DFT results

LaVB₄ (space group P6/mmm) was studied in r2SCAN, where its interband ε2 (0.5 eV) equals 37, its interband ε2 (0.75 eV) equals 40, its interband ε2 (1 eV) equals 41, its interband ε2 (1.25 eV) equals 36, its interband ε2 (1.5 eV) equals 32 and its interband ε2 (2 eV) equals 35.